First-principles data

La5RhGa2 in Pbam was studied in r2SCAN with the coupling to phonons, where its Sommerfeld constant from r2SCAN with any spin-orbit coupling correction included equals 38.72 mJ/(mol K²).

La3S4 in I-43d (spin-orbit: if heavy) was studied in r2SCAN with the coupling to phonons, where its Sommerfeld constant from r2SCAN with any spin-orbit coupling correction included equals 48.77 mJ/(mol K²).

Within r2SCAN with the coupling to phonons, BaNi2P3 in Cmcm is found to have a Sommerfeld constant from r2SCAN with any spin-orbit coupling correction included of 5.81 mJ/(mol K²).

Within r2SCAN with the coupling to phonons, Ti2NbC2N in P-3m1, trigonal (spin-orbit: if heavy) is found to have a Sommerfeld constant from r2SCAN with any spin-orbit coupling correction included of 7.38 mJ/(mol K²).

GaV4N3 in P63/mmc, hexagonal (spin-orbit: if heavy) was studied in r2SCAN with the coupling to phonons, where its Sommerfeld constant from r2SCAN with any spin-orbit coupling correction included equals 17.83 mJ/(mol K²).

Sc3Sb2S in P-3m1, trigonal was studied in Eliashberg theory (on r2SCAN's linear response, with PBEsol's spin-orbit correction), where its Sommerfeld constant from r2SCAN with any spin-orbit coupling correction included equals 5.93 mJ/(mol K²), its anisotropic Eliashberg Tc with the r2SCAN functional (incl. SOC correction, if any) equals 0.0 K, its λep (r2SCAN, with any SOC correction) equals 0.31, its r2SCAN superconducting transition temperature from isotropic Eliashberg theory including any spin-orbit correction equals 0.0 K, its λ⟨ω²⟩ equals 145 meV² and its logarithmic average phonon frequency ω_log in r2SCAN, including any spin-orbit correction equals 19.2 meV.

Within r2SCAN with the coupling to phonons, NaBa2O in Cmme, orthorhombic is found to have a Sommerfeld constant from r2SCAN with any spin-orbit coupling correction included of 5.20 mJ/(mol K²).

Within r2SCAN with the coupling to phonons, Ba3Nb4O12 in Im-3m, cubic (spin-orbit: if heavy) is found to have a Sommerfeld constant from r2SCAN with any spin-orbit coupling correction included of 10.88 mJ/(mol K²).

Within Eliashberg theory (on r2SCAN's linear response, with PBEsol's spin-orbit correction), Ta2GaC MAX phase in P63/mmc, hexagonal is found to have a Sommerfeld constant from r2SCAN with any spin-orbit coupling correction included of 5.76 mJ/(mol K²), an anisotropic Eliashberg Tc with the r2SCAN functional (incl. SOC correction, if any) of 1.1 K, a λe-ph of 0.47, a r2SCAN superconducting transition temperature from isotropic Eliashberg theory including any spin-orbit correction of 1.0 K, a clean-limit London penetration depth (r2SCAN, with any spin-orbit correction) of 49 nm and a clean-limit coherence length (r2SCAN, with any SOC correction) of 495 nm.

Within r2SCAN with the coupling to phonons, CsCl-type LaIn in Pm-3m, cubic is found to have a Sommerfeld constant from r2SCAN with any spin-orbit coupling correction included of 2.45 mJ/(mol K²).

ZrTi3As4 in P3m1, trigonal was studied in r2SCAN with the coupling to phonons, where its Sommerfeld constant from r2SCAN with any spin-orbit coupling correction included equals 10.32 mJ/(mol K²).